DFT results

Compound	Space group	Case	Functional	Sommerfeld coefficient γ [mJ/(mol K²)]
trigonal Se4 Te2 Ti1 W2	P3m1	-	PBEsol+DMFT	10.080
hexagonal Ag2 S6 Se1 V3 (10-10)	P-62m	thickness t = 4.7 Å	PBEsol+DMFT	33.58
WMn2In	P4/mmm	-	PBEsol+DMFT	20.064
hexagonal In3 Ni2 Zr1	P6/mmm	-	PBEsol+DMFT	8.142
trigonal Se6 Sn1 Ti2	P-31m	P = 0.5 GPa	PBEsol+DMFT	4.896
hexagonal Mo1 N2 Ta1 (11-20)	P-6m2	thickness t = 4.3 Å	PBEsol+DMFT	6.248
tetragonal Co1 Hf4 Zr1	P4/mmm	-	PBEsol+DMFT	16.110
trigonal Co1 Ir2 Ru3	P-3m1	-	PBEsol+DMFT	24.408